Calculated properties

HSE06 predicts that a complex of an Al substitutional and a N substitutional in Ge-I has a binding energy (positive if they attract) (Fermi level at the valence band's top) of 1.28 eV, a binding energy (positive if they attract) (Fermi level at mid-gap) of 1.22 eV, a binding energy (positive if they attract) (Fermi level at the conduction band's bottom) of 0.90 eV and a binding energy (positive if they attract) (between neutral defects) of 1.59 eV.

r2SCAN predicts that SrPdIn2Sn (No. 107) has a mean Bader basin volume (Sr) of 20.6 Å³, a mean Bader basin volume (Pd) of 25.8 Å³, a mean Bader basin volume (In) of 24.6 Å³ and a mean Bader basin volume (Sn) of 33.0 Å³.

r2SCAN with spin–orbit coupling gives holes in the valence band of HgAu2F8 (No. 124) a Seebeck coefficient at 900 K (doping 1e+18 per cm³) of 850 μV/K, a Seebeck coefficient at 900 K (doping 1e+19 per cm³) of 652 μV/K, a Seebeck coefficient at 900 K (doping 1e+20 per cm³) of 453 μV/K and a Seebeck coefficient at 900 K (doping 1e+21 per cm³) of 256 μV/K.

r2SCAN predicts that PdAg5 (No. 71) has a reflectance (450 nm) of 56 %, a reflectance (550 nm) of 63 %, a reflectance (633 nm) of 69 % and a reflectance (650 nm) of 70 %.

HSE06 predicts that Sn2VBr6 (No. 14) has a theoretical band gap of 2.56 eV.

PBEsol gives Pd3Pt2Ni3 (R3m) (spins alternating (11-20) planes) a density of 13.83 g/cm³ and a mean distance to the nearest neighbour of 2.589 Å.

PET-MAD-S 1.6 (machine-learned potential) gives KMg4Bi3 (No. 166) a volume of 32.2 Å³ per atom.

r2SCAN with HSE06 band edges gives a missing Be atom in chalcopyrite BeSnAs2 a zero phonon line (electron capture at charge -1) of 0.76 eV, a relaxation energy (electron capture at charge -1) of 0.18 eV, a mean phonon energy (electron capture at charge -1) of 33 meV, a lower bound on the Huang Rhys factor (electron capture at charge -1) of 5.3, a classical barrier to nonradiative capture (electron capture at charge -1) of 0.49 eV and an emission peak if radiative (electron capture at charge -1) of 0.58 eV.

HSE06 gives Tl2Hg5Te8 (No. 119) (temperature: 300) a share of the heat-carrying phonons' scattering that is by four-phonon collisions at 300 K by the Boltzmann equation in HSE06 of 31.6 % and a free path beyond which half of the heat is carried at 300 K by the Boltzmann equation in HSE06 of 53.0 nm.

r2SCAN predicts that SrCaZnP2 (Cmc21) (at 600 K) has a lattice thermal conductivity (a) of 2.2 W/(m K), a lattice thermal conductivity (b) of 1.2 W/(m K) and a lattice thermal conductivity (c) of 1.5 W/(m K).

TM gives Pt8Ag4Se15S (No. 6) a density of states within about 0.4 eV of the Fermi level of 0.474 states/eV per atom.

r2SCAN+rVV10 gives the (10-1) surface plane of Li3TaSe4 (No. 15) a surface energy of 0.37 J/m².